DFT results

| Compound | Symmetry | System | Method | Result |
|---|---|---|---|---|
| Sr4Al6O12Te sodalite | - | gap: HSE06, wavelength: 589, thickness: 500 | an independent-particle absorption spectrum with spin-orbit coupling (r2SCAN, with HSE06's shift) | computed absorption onset relative to the band gap with spin–orbit coupling 0.04 eV; real part of the complex refractive index at 589 nm including spin-orbit effects 1.77; SOC-included refractive-index anisotropy Δn at 589 nm 0.000 |
| cubic Cs1 F3 O3 Sn2 | No. 216 | - | HSE06 | computed smallest direct band-gap energy Eg,dir 3.96 eV; density ρ 5.20 g/cm^3; decomposition energy ΔEd (compound minus competing phases) 136 meV per atom |
| In3GaAs2P2 | P-4m2 | - | MACE-MPA-0+D3(BJ) (machine-learned potential) | polycrystalline shear modulus in the Voigt-Reuss-Hill approximation 26.10 GPa; modulus of elasticity (Hill average) 69.20 GPa; elastic constant C11 106.3 GPa; elastic constant C12 31.91 GPa; elastic constant C13 56.26 GPa; elastic constant C33 96.02 GPa |
| tetragonal Al1 Li2 S4 Tl1 | No. 121 | - | r2SCAN+rVV10 | computed band gap volume deformation potential -3.83 eV; hydrostatic pressure coefficient of Eg 82.1 meV per GPa; computed direct-gap volume deformation potential aV -2.73 eV |